First-principles data

r2SCAN gives Zn substituting for Ni (site 2 of 3) in Sr2Ni4Ga3Sn [C222, orthorhombic] (1-in-12 replacement) a density of states within about 0.4 eV of the Fermi energy of 0.570 states/eV per atom. r2SCAN gives Ti2NiIr [Fm-3m, cubic] (remark: elastically unstable) a density ρ of 10.1 g/cm3. r2SCAN+U+rVV10 predicts that Co(H2PO2)Cl·H2O [Pbca, orthorhombic] has a 2p-projected electron count per O site in the occupied bands of 5.1, a barycentre of the filled part of the O 2p band referenced to the valence band edge Ev of -3.80 eV, a 3p-projected electron count per Cl site in the occupied bands of 5.7 and a barycentre of the filled part of the Cl 3p band referenced to the valence band edge Ev of -1.71 eV. r2SCAN predicts that HfGa [Cmcm] has a DOS at the Fermi level of 0.45 per eV per atom. r2SCAN+rVV10 gives Hf3PtS3Se5 [P3m1] (+1% biaxial strain in the (0001) plane) a lattice strain perpendicular to the (0001) planes of -0.688 %. r2SCAN gives Sn3(PO4)2 [P2_1/c, monoclinic] (remark: without LO-TO splitting) a maximum zone-center phonon frequency (no LO-TO splitting) of 1137 cm⁻¹. r2SCAN predicts that CsKPtF6 [P-31c, trigonal] has an EFG Vzz (Cs) of -0.67 ×10²¹ V/m², a ηQ(Cs) of 0.00, a size of the Cs NMR quadrupolar coupling CQ of 0.056 MHz, a Cs NQR frequency ν_NQR (highest line) of 0.012 MHz, an EFG Vzz (K) of 2.42 ×10²¹ V/m² and a ηQ(K) of 0.00. r2SCAN predicts that CaBi2ZrO6 [R3, rhombohedral] has a Kurtz–Perry effective second-harmonic generation coefficient dKP of 7.99 pm/V, a maximum SHG coefficient d for parallel pump and harmonic polarizations of 10.6 pm/V and a Miller δ of 0.119 pm/V. PET-OMat-S (machine-learned potential) gives CdHg3ZnS5 [R3m] a cell volume per atom of 25.4 Å3/atom. WC predicts that VSiW [I4mm, tetragonal] has a density of states within about 0.2 eV of the Fermi energy of 0.844 states/eV per atom and a mean magnitude of the group velocity on the Fermi surface of 3.643 10⁵ m/s. HSE06 gives GaAl5P6 [P31m, trigonal] a calculated largest gap near EF of 2.504 eV and a calculated energy gap between occupied and unoccupied states of 2.504 eV. r2SCAN predicts that Sc5Al4 [C2/m, monoclinic] has an E_form of -0.35 eV/atom.